First-principles data

r2SCAN+U predicts that the (0 1 0) Ni(VO)₂(PO₄)₂ surface [P2₁/c] (terminated by P over NiO₄, from the bulk band edges) has a surface electron affinity (EA) of 4.78 eV.

r2SCAN+U predicts that Li2NiO3 [C2/m] has a Li-projected ⟨ω_ph⟩ of 389 cm-1, a Ni-projected ⟨ω_ph⟩ of 371 cm-1 and an O-projected ⟨ω_ph⟩ of 477 cm-1.

r²SCAN predicts that CsZn₂Bi₂ [I4/mmm] has a crystal density of 6.99 g/cm^3, a ΔE vs. competing phases of -11 meV/atom, an E_coh per atom of 1.88 eV/atom and a density of states at the Fermi level of 0.22 per eV per atom.

r²SCAN predicts that Ta₂CrB₆ [P6/mmm] has a width of the photon-energy interval showing hyperbolic behaviour of 0.00 eV, a CIELAB chroma of 5, a CIE 1976 lightness (L*) of 81, a red–green coordinate a* of 1, a b* (yellowness/blueness) of 4 and a smallest principal value of ħω_p of 5.22 eV.

r²SCAN predicts that cubic Laves phase SrPd₂ has a Sr-site V_zz of 0.00 ×10²¹ V/m².

r²SCAN predicts that neutral interstitial Cl (Clᵢ) in KNiIrCl₆ [P312] (simulation box of 27 atoms) has a largest atomic shift in the host crystal of 0.267 Å.

r²SCAN gives Y₆Pd₅Cu [Cmmm] a ratio of absorption cross-section to particle volume for a small sphere suspended in water at wavelengths of 400 to 700 nm of 32 μm²/μm³ and a ratio of absorption cross-section to particle volume for a small sphere suspended in water at wavelengths of 700 to 1350 nm of 8.6 μm²/μm³.

r²SCAN gives Sr₄Hf₃IrO₁₂ [P-1] a volume per atom of 13.3 A^3/atom.

GGA-PBEsol gives Fr₂Li₂Hg₂Te₃Se [C2] (remark: doubtful) a one-third of the trace of the high-frequency dielectric tensor of 7.812 and a direction-averaged n(0) of 2.795.

r²SCAN predicts that the (01-11) Ca₂Au₁₇ surface [R-3m] has a surface energy γ of 0.83 J/m^2.

r²SCAN predicts that Cs3MgH5 [I4/mcm] has a hole Fröhlich mass of 0.89 mₑ and a Fröhlich-model mass m* of conduction electrons of 1.0 mₑ.

HSE06+BSE predicts that CsRb₂BiF₆ [R3] has a binding energy of the first direct exciton of 1.975 eV, a photon energy of the first optically allowed exciton resonance of 4.297 eV and a 589 nm refractive index with excitonic contributions included of 1.621.

r2SCAN+D3(BJ) gives Mg₃Zn₂Se₅ [I-4m2] (+3% uniaxial strain parallel to [110]) a lowest Γ-point phonon frequency excluding acoustic modes (imaginary reported as negative) of 50.04 cm-1, a one-third of the trace of the high-frequency dielectric tensor of 5.006 and a direction-averaged n(0) of 2.237.

r2SCAN+rVV10 gives AgZnCl₃ [C2/c] a number of electrons in occupied 4d states per Ag atom of 9.9, a VBM-referenced center of mass of the occupied Ag 4d partial DOS of -1.64 eV, a number of electrons in occupied 3d states per Zn atom of 10, a VBM-referenced center of mass of the occupied Zn 3d partial DOS of -6.25 eV, a number of electrons in occupied 3p states per Cl atom of 5.6 and a VBM-referenced center of mass of the occupied Cl 3p partial DOS of -2.96 eV.

HSE gives a defect pair of a vacancy on the O sublattice and In-site Mg (V_O–Mg_In) in c-In₂O₃ (remark: the host may rearrange around Mg_In(+1)) an E_bind for Fermi level at the host's own trapped hole's level (isolated defects minus complex) of 0.25 eV.

r²SCAN predicts that Ca2Nb2O7 [Cmc21] has an elastic stiffness constant C11 of 292 GPa, an elastic stiffness constant C12 of 64.6 GPa, an elastic stiffness constant C13 of 117 GPa, an elastic stiffness constant C22 of 148 GPa, an elastic stiffness constant C23 of 57.7 GPa and an elastic stiffness constant C33 of 194 GPa.

full matrix elements in PBEsol, on HSE06's bands gives Be₂SeS [P-4m2] a hole mobility calculated with full matrix elements of 260 cm²/Vs.

r2SCAN+rVV10 gives CsBaBiI6 [P312] a Cs-site V_zz of 0.42 ×10²¹ V/m², an EFG asymmetry parameter η at the Cs site of 0.00, a Cs NQCC (absolute value) of 0.035 MHz, a position of the highest-frequency peak in the cesium NQR spectrum of 0.007 MHz, a Ba-site V_zz of 2.87 ×10²¹ V/m² and an EFG asymmetry parameter η at the Ba site of 0.00.

r2SCAN+rVV10 with HSE06 band edges gives a vacancy on the S sublattice (V_S) in rock salt BaS (remark: further charges may be stable) a number of unpaired spins in charge state +2 of 0.00, a number of unpaired spins in charge state +1 of 1 and a number of unpaired spins in charge state 0 of 0.00.

r²SCAN predicts that BiSeO [I4/mmm] has a lowest Γ-point phonon frequency excluding acoustic modes (imaginary reported as negative) of 50.72 cm-1.

r²SCAN gives BaSrGa₄O₈ [Imm2] a conduction-band Fröhlich electron–phonon coupling constant of 2.45, an electron polaron binding energy E_p of 115 meV, an electron effective mass including polaronic renormalisation of 0.60 mₑ and an averaged LO-phonon energy E_LO of 45 meV.

r2SCAN+rVV10 gives Sn₂SBrCl [P2/c] a formation energy of -0.75 eV/atom.

SevenNet-0+D3(BJ) (machine-learned potential) gives Li₂YO₆I [R-3] a lowest Γ-point phonon frequency excluding acoustic modes (imaginary reported as negative) of 136.4 cm-1.

r2SCAN shifted to the HSE06 gap gives CaCu3O(PO4)3 [P21/m] a long-wavelength refractive index of 2.73, a high-frequency relative permittivity of 7.47, a refractive index at 589 nm of 2.58, a static electronic birefringence of 0.769, a birefringence at 589 nm of 2.031 and a direct absorption edge (α = 1 μm⁻¹) of 1.05 eV.